Simulation summary

| Compound | Symmetry | System | Functional | Result |
|---|---|---|---|---|
| hexagonal Au2Ag3Rb | #191 | - | r2SCAN | volume per atom 22.4 Å3/atom |
| Tl3InSe3 | P-1 | - | r²SCAN+rVV10 | modulus of elasticity in shear 10 GPa; E-modulus 25 GPa |
| cubic W2Ti | #227 | - | RPA@r²SCAN | enthalpy of formation 0.08 eV/atom |
| monoclinic CrCuAgF6 | #15 | - | r²SCAN+U | electron effective mass me* at 5° to [101] 17 m_0 |
| MgMnSnO4 | Imma | at 600 K | r²SCAN+U | a-axis phonon thermal conductivity κph 7.3 W m⁻¹ K⁻¹; κph ∥ b 9.1 W m⁻¹ K⁻¹; κ_lat (c axis) 7.2 W m⁻¹ K⁻¹ |
| triclinic Mo5Li4O17 | #2 | - | r2SCAN | volume per atom 12.0 Å3/atom |
| cubic Ni3Zr3Sb4 | #220 | electron carriers | HSE06+SOC | Seebeck coefficient (1e+18 cm⁻³ doping, 900 K) -178 μV K⁻¹; Seebeck coefficient (1e+19 cm⁻³ doping, 900 K) -269 μV K⁻¹; Seebeck coefficient (1e+20 cm⁻³ doping, 900 K) -189 μV K⁻¹; Seebeck coefficient (1e+21 cm⁻³ doping, 900 K) -76 μV K⁻¹ |
| cubic TaHf | #221 | -2.25% biaxial strain in the (001) plane, other dimensions held | PBEsol | mean distance to the closest neighbouring atom 2.882 Å; min. Ta–1NN distance 2.882 Å; longest Ta–neighbour distance in the first coordination sphere 2.882 Å |